Computed values

When Tb2CuB8O16 (space group P21/c) is calculated with r²SCAN, the B–O nearest-neighbor distance is 1.34 angstrom, the Cu–O nearest-neighbor distance is 1.94 angstrom and the Tb–O nearest-neighbor distance is 2.29 angstrom.